DFT results

| Formula | Space group | Functional | Result |
|---|---|---|---|
| Ge4SSe3 | P-1 | r2SCAN+D4 | conventional cell volume 372.8 Å³; number of formula units Z 2 |
| HfSc3Zn4 | P4/mmm | HSE06 | conventional cell volume (8 atoms) 149.0 Å³ |
| Tc2FeGa3 | P4/mmm | r2SCAN | conventional cell volume 82.74 Å³; number of atoms in the cell 6; volume per atom 13.79 Å³ |
| BaNi2Ge | R-3m | MACE-MPA-0 (machine-learned potential) | conventional cell volume (hexagonal axes, 12 atoms) 255.3 Å³ |
| ZrSi2C3 | I-4m2 | r2SCAN | conventional cell volume (Z = 2) 147.0 Å³ |
| ZrPtS4 | P2/m | PBE+D3(BJ) | conventional cell volume (6 atoms) 118.1 Å³ |
| Al2AsGa2P3 | R3m | PBEsol | conventional cell volume (hexagonal axes) 501.1 Å³; number of formula units Z 3 |
| CuPdScSn | F-43m | LDA | conventional cell volume (16 atoms) 257.5 Å³; volume per atom 16.10 Å³ |
| GeSn7 | P-43m | PET-OMat-S (machine-learned potential) | conventional cell volume 280.9 Å³; number of formula units Z 1; volume per atom 35.11 Å³ |
| NbSn | R-3m | optPBE-vdW | conventional cell volume (hexagonal axes, 6 atoms) 123.4 Å³; volume per atom 20.56 Å³ |
| GaMo2Ni | F-43m | PBEsol | conventional cell volume 223.0 Å³; number of formula units Z 4 |
| AlCo2Si2 | P-3m1 | PET-OMat-S (machine-learned potential) | conventional cell volume 62.25 Å³; number of atoms in the cell 5; volume per atom 12.45 Å³ |
| S2Se3TeZn6 | P3m1 | r2SCAN+rVV10 | conventional cell volume 267.5 Å³; number of atoms in the cell 12 |
| As3Co2Nb | Pmn2_1 | r2SCAN+rVV10 | conventional cell volume 701.3 Å³; number of atoms in the cell 48; volume per atom 14.61 Å³ |
| perovskite CaMoO3 | - | r2SCAN+U | conventional cell volume (20 atoms) 240.0 Å³ |
| NpO6W | P4/nmm | r2SCAN+U | conventional cell volume (Z = 2) 381.9 Å³; volume per atom 23.87 Å³ |